Simulation summary

We ran r²SCAN on the (0 0 1) surface plane of Y$_3$GaO (yttrium gallium oxide) (space group Cmcm) (terminated by half a plane of O over Y) and found that its outer atoms move out from slab middle (O) is -0.28 Å.
We ran r²SCAN on the (1 0 1) surface plane of CuAl2-type iron distannide (terminated by Sn over Fe) and found that its outer atoms move out from slab middle (Sn) is -0.03 Å.
When the (001) surface of ScPdSi (space group Pnma) (ending in Pd over Si) is calculated with r²SCAN, the outer atoms move out from slab middle (Pd) is -0.18 Å.
We ran r²SCAN on the (10-11) surface plane of intermetallic Zr$_5$Ga$_3$ (space group P6$_3$/mcm) (terminated by half a plane of Zr over Ga, Zr, ZrGa, Zr, Ga and 2 Zr) and found that its outer atoms move out from slab middle (Zr) is -0.45 Å.
We ran r²SCAN on the (10-11) surface plane of intermetallic BaLaPt$_2$Zn$_2$ (space group P-3m1) (terminated by half a plane of Ba over Zn) and found that its outer atoms move out from slab middle (Ba) is -0.17 Å.
When the (100) surface of Sc5Ge4 (space group Pnma) (ending in Ge over 2 Sc and 2 Sc) is calculated with r²SCAN, the outer atoms move out from slab middle (Ge) is -0.08 Å.
When the (101) surface of Ba4In2Te2S5 (space group P4/mbm) (ending in half a plane of S over S and BaInS) is calculated with r²SCAN+rVV10, the outer atoms move out from slab middle (S) is -0.10 Å.
We ran r²SCAN+rVV10 on the (0 1 1) surface plane of C$_5$H$_4$N$_2$O$_5$Pb (space group P2$_1$/c) (terminated by HO over CN (out of C$_2$H$_5$ON$_2$), CH$_5$ON (out of C$_2$H$_5$ON$_2$) and C) and found that its outer atoms move out from slab middle (H) is -0.29 Å and its outer atoms move out from slab middle (O) is -0.54 Å.
We ran r²SCAN on the (1 1 0) surface plane of lithium zinc nitride (space group F-43m) (terminated by LiZnN over LiZnN) and found that its outer atoms move out from slab middle (Li) is 0.36 Å, its outer atoms move out from slab middle (Zn) is -0.22 Å and its outer atoms move out from slab middle (N) is -0.03 Å.
We ran r²SCAN+U on the (1 2 -1) surface plane of AsBiNiO$_5$ (space group P-1) (terminated by O (out of 3 O) over Ni, BiO, As, O, 2 O (out of 3 O) and 3 O) and found that its outer atoms move out from slab middle (O) is -0.35 Å.
We ran r²SCAN on the (01-12) surface plane of potassium hexafluoroiridate(V) (space group R-3) (terminated by F over F) and found that its outer atoms move out from slab middle (F) is -0.06 Å.
We ran r²SCAN+rVV10 on the (01-12) surface plane of gray arsenic (space group R-3m) (terminated by As over As) and found that its outer atoms move out from slab middle (As) is -0.30 Å.
We ran r²SCAN on the (10-12) surface plane of intermetallic La$_2$Pd$_4$InGa (space group P-3m1) (terminated by Pd over LaPd) and found that its outer atoms move out from slab middle (Pd) is -0.39 Å.
When the (013) surface of Y2WO6 (space group P2/c) (ending in half a plane of O over O) is calculated with r²SCAN, the outer atoms move out from slab middle (O) is 0.18 Å.
When the (0 1 0) surface plane of F$_3$ISn$_2$ (space group Cmcm) (terminated by half a plane of I over 2 Sn) is calculated with r²SCAN, the outer atoms move out from slab middle (I) is -0.18 Å.
When the (0 1 0) surface plane of SrNi$_2$P$_4$ (strontium nickel phosphide) (space group Fddd) (terminated by 2 P over SrNi$_2$) is calculated with r²SCAN, the outer atoms move out from slab middle (P) is 0.07 Å.
We ran r²SCAN+U on the (11-20) surface of 2H-CuFeO2 (space group P63/mmc) (ending in CuFeO2 over CuFeO2) and found that its outer atoms move out from slab middle (Cu) is -0.15 Å, its outer atoms move out from slab middle (Fe) is -0.19 Å and its outer atoms move out from slab middle (O) is -0.02 Å.
We ran r²SCAN+rVV10 on the (110) surface of C20H12Cd3N14S6 (space group P-1) (ending in S (out of CS) over C (out of CS) and CdCN) and found that its outer atoms move out from slab middle (S) is -0.27 Å.
When the (0001) surface plane of BaSrGa$_2$Si$_2$ (barium strontium gallium silicide) (space group P-3m1) (terminated by half a plane of Ba over Ga) is calculated with r²SCAN, the outer atoms move out from slab middle (Ba) is -0.16 Å.
We ran r²SCAN on the (100) surface of Ru2O5 (space group C2/c) (ending in O over Ru) and found that its outer atoms move out from slab middle (O) is 0.01 Å.
We ran r²SCAN on the (10-11) surface plane of TiP-type hafnium phosphide (space group P6$_3$/mmc) (terminated by half a plane of P over P and Hf) and found that its outer atoms move out from slab middle (P) is 0.07 Å.
We ran r²SCAN+rVV10 on the (10-12) surface plane of cinnabar mercury telluride (terminated by Te over Hg$_3$Te) and found that its outer atoms move out from slab middle (Te) is 0.66 Å.
When the (1 0 0) surface plane of rubidium phosphate (space group Pnma) (terminated by O over 2 Rb) is calculated with r²SCAN, the outer atoms move out from slab middle (O) is -0.14 Å.
We ran r²SCAN on the (1 1 0) surface plane of Bi$_2$NiO$_6$ (bismuth nickel oxide) (space group P4$_2$/mnm) (terminated by O over 2 O) and found that its outer atoms move out from slab middle (O) is 0.05 Å.
We ran r²SCAN on the (101) surface of RuP (space group Pnma) (ending in P over P and Ru) and found that its outer atoms move out from slab middle (P) is -0.13 Å.
When the (10-10) surface plane of Ti$_6$Sn$_2$N (titanium tin nitride) (space group P-3m1) (terminated by TiSn over 2 Ti) is calculated with r²SCAN, the outer atoms move out from slab middle (Ti) is -0.02 Å and the outer atoms move out from slab middle (Sn) is 0.07 Å.
We ran r²SCAN on the (110) surface of UPd2Ga (space group Pnma) (ending in PdGa over U) and found that its outer atoms move out from slab middle (Ga) is 0.02 Å and its outer atoms move out from slab middle (Pd) is -0.33 Å.
We ran r²SCAN+rVV10 on the (0 0 1) surface plane of BaCuAgSb$_2$ (barium copper silver antimonide) (space group P4/nmm) (terminated by half a plane of Ag over Sb) and found that its outer atoms move out from slab middle (Ag) is -0.46 Å.
We ran r²SCAN on the (0 1 0) surface plane of ammonium beryllium phosphate (space group Pna2$_1$) (terminated by H over O, H and N) and found that its outer atoms move out from slab middle (H) is 0.22 Å.
We ran r²SCAN on the (1 0 0) surface plane of intermetallic CaCu$_2$Sn$_2$ (space group C2/m) (terminated by half a plane of Ca over Sn) and found that its outer atoms move out from slab middle (Ca) is -0.51 Å.
We ran r²SCAN on the (1 0 0) surface plane of intermetallic CoPd$_3$Cu$_2$ (space group P4/mmm) (terminated by half a plane of Pd over CoCu$_2$) and found that its outer atoms move out from slab middle (Pd) is -0.04 Å.
When the (3 1 -1) surface plane of Ca$_2$HfSnN$_4$ (calcium hafnium tin nitride) (space group P2/m) (terminated by N (out of Ca$_2$HfSnN$_4$) over Ca$_2$HfSnN$_3$ (out of Ca$_2$HfSnN$_4$) and Ca$_2$HfSnN$_4$) is calculated with r²SCAN, the outer atoms move out from slab middle (N) is -0.95 Å.